DFT results

C3H9NOSi in P21/c / r2SCAN+rVV10 / field gradient Vzz (N) 10.7 ×10²¹ V/m² / field gradient's asymmetry (N) 0.96 / quadrupole coupling size (N) 5.27 MHz / highest NQR line (N) 5.22 MHz / field gradient Vzz (Si) 5.14 ×10²¹ V/m² / field gradient's asymmetry (Si) 0.10
C11H11NO5Zn in P-1, no. 2, (10-2) face, H (out of COH2) termination above CH2 (out of C5H3), half a layer of H, O (out of O2H), half a layer of H, OH (out of O2H), half a layer of H, N, C4H (out of C5H3), C, ZnCH, O, 3 C, COH (out of COH2) and H / r2SCAN+rVV10 / surface energy 0.22 J/m2
Zr2SeS3 in C2/m, no. 12, substitutional Nb on the Zr site (NbZr), 4i site at (0.25, 0, 0.12), under the growth conditions most favorable for the defect / r2SCAN+rVV10 with HSE06 band edges / formation energy with Fermi level in mid gap 0.52 eV
BeZn5S6 in P3m1 / PET-MAD-S 1.6 (machine-learned potential) (remark: without LO-TO splitting) / top optical phonon 612 cm-1
Sn5GeSi3C3 in P31m, no. 157 / PBEsol+D3 / density of states within about 0.4 eV of the Fermi level 0.237 states/eV per atom
AgSe5 in Cc, no. 9 / r2SCAN+rVV10 / field gradient Vzz (Ag) -6.01 ×10²¹ V/m² / field gradient's asymmetry (Ag) 0.55
Ba3Cu2Ge4 in C2/m, no. 12 / r²SCAN / electrons per atom (filled shells, Ba 5p) 6.0 / band centre from the Fermi level (filled shells, Ba 5p) -13.57 eV / electrons per atom (filled shells, Cu 3d) 9.8 / band centre from the Fermi level (filled shells, Cu 3d) -2.90 eV / electrons per atom (filled shells, Ge 4s) 1.6 / band centre from the Fermi level (filled shells, Ge 4s) -8.18 eV
W2Re in Cmmm / PET-OMat-S (machine-learned potential) / lowest optical phonon at the zone centre (negative if imaginary) 57.43 cm⁻¹
Zn(10-10)/ML ZrS2 contact / r2SCAN+rVV10 with HSE06 band edges (remark: this method failed a lab check: a barrier's change between two contacts, against spectra) / electron barrier 0.313 eV / hole barrier 1.67 eV
Cs2Au3H6 in C2/m / r²SCAN / nearest neighbours (H–H) 0.75 Å / nearest neighbours (Au–H) 1.64 Å / nearest neighbours (Cs–H) 3.03 Å
Ti12NiGa3 in Pmmm / r²SCAN / net moment 0.00 μB/atom
CuAlSnSe4 in I-4, no. 82, hole carriers / r2SCAN+SOC (remark: The undoped crystal's own electrons and holes change the coefficient by 10 μV/K or more up to 10¹⁸ per cm³ at 900 K, and the second set's often at heavier doping and lower temperature too. Those values hang on the gap, and on giving electrons and holes the same relaxation time. r2SCAN usually makes a gap too narrow. HSE06 gives these bands a gap of 1.52 eV) / Seebeck coefficient at 300 K (doping 1e+18 per cm³) 545 μV/K / Seebeck coefficient at 300 K (doping 1e+19 per cm³) 354 μV/K / Seebeck coefficient at 300 K (doping 1e+20 per cm³) 194 μV/K / Seebeck coefficient at 300 K (doping 1e+21 per cm³) 89 μV/K
La2Pd2GeP in P-6m2, no. 187 / r²SCAN / electrons per atom (filled shells, La 5d) 1.9 / band centre from the Fermi level (filled shells, La 5d) -2.48 eV / electrons per atom (filled shells, La 4f) 0.2 / band centre from the Fermi level (filled shells, La 4f) -1.66 eV / electrons per atom (filled shells, Pd 4d) 9.2 / band centre from the Fermi level (filled shells, Pd 4d) -3.22 eV
ZnS(100) [F-43m]/Rb2Se3(010) [Cmc2_1] / r2SCAN+rVV10 with HSE06 band edges / valence offset (film less substrate) -1.13 eV / conduction offset (film less substrate) 0.729 eV
Ba2HfTaS6 in R-3m / r²SCAN / density 5.65 g/cm³
Sc3IrIn3Si2 in P-62m, no. 189 / r²SCAN / interband ε2 (0.5 eV) 9.3 / interband ε2 (0.75 eV) 7.1 / interband ε2 (1 eV) 16 / interband ε2 (1.25 eV) 19 / interband ε2 (1.5 eV) 20 / interband ε2 (2 eV) 20
MgSn2O5 in Cmcm, no. 63 / r²SCAN / isochoric specific heat at 298 K 0.437 J/(g K)
amorphous C72H28 at 2.044 g/cm³ / r2SCAN+rVV10 (remark: a learned potential made the glass) / harmonic heat capacity (500 K) 1.50 J/(g K) / harmonic heat capacity (600 K) 1.72 J/(g K)
Sc3MgZn4 in I4/mmm, no. 139 / r²SCAN / electron phonon coupling lambda 0.27 / three lowest branches share of lambda 26 % / superconducting temperature 0.00 K / superconducting temperature anisotropic 0.00 K / Sommerfeld coefficient with phonon enhancement 9.4 mJ/(K² mol of formula units) / states of both spins at Fermi level 0.39 per eV per atom
PtPd3Mn4 in I4/mmm, no. 139, -3.6% uniaxial deformation along [100], cell otherwise fixed / r²SCAN / net moment 0.00 μB/atom
LiScRhPt in F-43m, no. 216 / PET-MAD-S 1.6 (machine-learned potential) / shear modulus (Hill average) 46.39 GPa / Young's modulus (Hill average) 123.3 GPa / elastic constant C11 163.8 GPa / elastic constant C12 98.47 GPa / elastic constant C44 58.66 GPa / Poisson's ratio (Hill average) 0.329
Ba3SrSi2 in Pmc2_1, no. 26, hole carriers / HSE06+SOC / Seebeck coefficient at 900 K (doping 1e+19 per cm³) 345 μV/K / Seebeck coefficient at 900 K (doping 1e+20 per cm³) 308 μV/K / Seebeck coefficient at 900 K (doping 1e+21 per cm³) 151 μV/K
BaSr2Zn3O6 in C2, no. 5 / HSE06 / volume 15.8 Å³/atom
CdZnTeSe in Cc, no. 9 / r2SCAN+rVV10 / isochoric specific heat at 298 K 0.250 J/(g K)
WHfO4 in Imm2 / PBEsol / lowest optical phonon at the zone centre (negative if imaginary) 47.77 cm⁻¹
PbEu(OH)2Br2 in Cm, no. 8 / r²SCAN / site moments (Eu) 6.73 μB
Sr6SiGeO2 in P4/mmm, no. 123 / PBEsol / lowest optical phonon at the zone centre (negative if imaginary) 54.42 cm⁻¹
monoclinic CaGa2O4 / r2SCANh / calculated least direct gap 4.70 eV / density 4.39 g/cm³ / energy above competing phases 1 meV/atom
AlB2-type ZrB2 / HSEsol / calculated band gap 0.00 eV
WV2IrO8 in Imm2, no. 44, (100) face, 9.8 Å thick film / HISS (remark: doubtful: this k-mesh is coarse for a metal) / work function 6.04 eV
K2Pu3O8(TeO3)2 in P-1 / r²SCAN / electron mass (at 2° from a) 9.6 m_e / electron mass (at 15° from [011]) 31 m_e
Sr2PdGa3Sn4 in P-4m2, no. 115 / r²SCAN / plasma frequency 4.38 eV / rms Fermi velocity 6.92 ×10⁵ m/s / resistivity times mean free path 21.0 ×10⁻¹⁶ Ω m² / lowest plasma frequency 1.55 eV / highest plasma frequency 5.25 eV / resistivity times mean free path along best axis 15.2 ×10⁻¹⁶ Ω m²